## Mg2Si2AsP3 (#5)
r2SCAN shifted to the HSE06 gap results
refractive index along the b axis at 589 nm: 3.06
refractive index (589 nm, 5° from c): 3.06
n (λ = 589 nm, E nearly ⊥ bc): 3.12

## ZrV2F8 (C2/m)
r2SCAN+U shifted to the HSE06 gap results
RI at 589 nm (close to the ab-plane normal): 1.56
refractive index at 589 nm in a direction 6° from the a axis: 1.67
refractive index along the b axis at 589 nm: 1.69